Simulation summary

trigonal Sb4As2Te3 (No. 164)
functional: r2SCAN+D4
min. optical phonon freq. (Γ point): -68 1/cm
highest zone-centre vibrational wavenumber excluding the longitudinal-optical (LO) shift: 176 1/cm

tetragonal Ca6CdMnO8 (No. 123)
functional: r2SCAN+U
min. optical phonon freq. (Γ point): -23 1/cm
highest zone-centre vibrational wavenumber excluding the longitudinal-optical (LO) shift: 489 1/cm

Li5Sc2Ti6C3 (R-3m)
functional: DFT (PBEsol)
min. optical phonon freq. (Γ point): 32 1/cm
highest zone-centre vibrational wavenumber excluding the longitudinal-optical (LO) shift: 647 1/cm
in-phase vibration frequency of Sc and its periodic replicas: 103 1/cm